Q: What does r2SCAN + SOC give for monoclinic V2CrAs4 in C2/m?
A: The magnetic anisotropy constant is 0.23 MJ/m³, the magnetic anisotropy energy is 0.057 meV per magnetic atom, the magnetic hardness parameter is 1.38, the bound on the energy product is 30 kJ/m³ and the spin magnetisation is 0.39 T.

Q: What does r2SCAN + SOC give for Y2FeIn8 in P4/mmm?
A: The magnetic anisotropy constant is -0.58 MJ/m³ and the magnetic anisotropy energy is -0.94 meV per magnetic atom.

Q: What does r2SCAN + SOC give for trigonal Rb2MnFeH6 in P-3m1?
A: The magnetic anisotropy constant is -0.56 MJ/m³, the magnetic anisotropy energy is -0.52 meV per magnetic atom and the spin magnetisation is 0.39 T.

Task: estimate the r2SCAN + SOC result for monoclinic MnTiVSe2S2 in Cm.
Answer: magnetic anisotropy constant 0.31 MJ/m³ and magnetic anisotropy energy 0.13 meV per magnetic atom

Q: What does r2SCAN + SOC give for MnTeS in F-43m?
A: The magnetic anisotropy constant is 2.77 MJ/m³ and the magnetic anisotropy energy is 1.2 meV per magnetic atom.

Q: What does r2SCAN + SOC give for hexagonal WCrIr6 in P-6m2?
A: The magnetic anisotropy constant is -3.77 MJ/m³, the magnetic anisotropy energy is -2.7 meV per magnetic atom and the spin magnetisation is 0.15 T.

Q: What does r2SCAN + SOC give for orthorhombic MnPt2Ga2 in Pmmn?
A: The magnetic anisotropy constant is 3.22 MJ/m³, the magnetic anisotropy energy is 1.6 meV per magnetic atom, the magnetic anisotropy field is 13 T, the magnetic hardness parameter is 3.27, the bound on the energy product is 75 kJ/m³ and the spin magnetisation is 0.62 T.

Task: estimate the r2SCAN + SOC result for rhombohedral Bi2FeAlO6 in R3.
Answer: magnetic anisotropy constant 0.095 MJ/m³ and magnetic anisotropy energy 0.071 meV per magnetic atom